DFT results

compound & symmetry & functional & number of electrons in occupied 3p states per K atom & VBM-referenced center of mass of the occupied K 3p partial DOS [eV] & number of electrons in occupied 5d states per Yb atom & number of electrons in occupied 4f states per Yb atom & VBM-referenced center of mass of the occupied Yb 4f partial DOS [eV] & number of electrons in occupied 4d states per Cd atom \\
\hline
As2 Cd1 K2 Yb1 & P$\bar{4}$m2, No. 115 & r²SCAN+rVV10 & 6.0 & -15.73 & 2.0 & 13.8 & -0.08 & 10 \\